| Crystal | Space group | Functional | Result | lab value |
|---|---|---|---|---|
| Sr3As2 | P-3m1 | PBEsol on HSE06 bands with spin–orbit coupling | orientation-averaged electron mobility at room temperature 62.77 cm2/V·s; electron mobility perpendicular to the c axis at room temperature 62.01 cm2/V·s; c-axis component of the electron mobility tensor at room temperature 64.28 cm2/V·s; hole mobility μh at room temperature (averaged over directions) 56.22 cm2/V·s; mobility of holes parallel to the basal plane at room temperature 25.61 cm2/V·s; μh (∥ c, 300 K) 117.4 cm2/V·s | - |
| cubic aluminum nitride | F-43m | PBEsol on HSE06 bands with spin–orbit coupling | orientation-averaged electron mobility at room temperature 629.6 cm2/V·s; hole mobility μh at room temperature (averaged over directions) 27.20 cm2/V·s | AlN (P63mc): electron mobility 425 cm²/(V s); AlN (wurtzite, P63mc): hole mobility 14 cm²/(V s) (300 K, intrinsic) |